Simulation summary

orthorhombic V₁₃Ti₃ [Amm2] | r2SCAN meta-GGA | bulk resistivity times mean free path along the axis where the product is largest 10.4 ×10⁻¹⁶ Ω m² | transport spin polarization P_t 8 %
monoclinic Sn₂RuLa₄ [C2/m] | r2SCAN meta-GGA | bulk resistivity times mean free path along the axis where the product is largest 37.2 ×10⁻¹⁶ Ω m²
tetragonal AlAuY₂ [P4/mmm] | r2SCAN meta-GGA | bulk resistivity times mean free path along the axis where the product is largest 19.1 ×10⁻¹⁶ Ω m²
orthorhombic Pd₂Te [Pnma] | r2SCAN meta-GGA | bulk resistivity times mean free path along the axis where the product is largest 24.9 ×10⁻¹⁶ Ω m²
tetragonal Ga₄Rh₃Fe [P4/mmm] | r2SCAN meta-GGA | bulk resistivity times mean free path along the axis where the product is largest 26.3 ×10⁻¹⁶ Ω m²
orthorhombic PtAs₂ [Pnnm] | r2SCAN meta-GGA | bulk resistivity times mean free path along the axis where the product is largest 73.5 ×10⁻¹⁶ Ω m²
tetragonal In₉MgCa₂ [P4/mmm] | r2SCAN meta-GGA | bulk resistivity times mean free path along the axis where the product is largest 13.3 ×10⁻¹⁶ Ω m²
tetragonal Ga₃MgY [I4̄m2] | r2SCAN meta-GGA | bulk resistivity times mean free path along the axis where the product is largest 18.0 ×10⁻¹⁶ Ω m²
orthorhombic Pt₅Ti [Cmmm] | r2SCAN meta-GGA | bulk resistivity times mean free path along the axis where the product is largest 14.5 ×10⁻¹⁶ Ω m²
PtZn2Ga8 [C2/m] | r2SCAN meta-GGA | bulk resistivity times mean free path along the axis where the product is largest 20.8 ×10⁻¹⁶ Ω m²
orthorhombic Pd₄Sc₃Ge₂Si₂ [Immm] | r2SCAN meta-GGA | bulk resistivity times mean free path along the axis where the product is largest 31.8 ×10⁻¹⁶ Ω m²
hexagonal Al₃RuLa [P6₃/mmc] | r2SCAN meta-GGA | bulk resistivity times mean free path along the axis where the product is largest 80.1 ×10⁻¹⁶ Ω m²
orthorhombic AlNiCa [Pnma] | r2SCAN meta-GGA | bulk resistivity times mean free path along the axis where the product is largest 40.7 ×10⁻¹⁶ Ω m²
CuAsTeO6 [P-31c] | r2SCAN+U | bulk resistivity times mean free path along the axis where the product is largest 843 ×10⁻¹⁶ Ω m²
monoclinic Ga₁₁CuCo₄ [P2/m] | r2SCAN meta-GGA | bulk resistivity times mean free path along the axis where the product is largest 71.6 ×10⁻¹⁶ Ω m² | transport spin polarization P_t 91 %
monoclinic La₆Si₂PBr₃ [C2/m] | r2SCAN+rVV10 | bulk resistivity times mean free path along the axis where the product is largest 43.5 ×10⁻¹⁶ Ω m²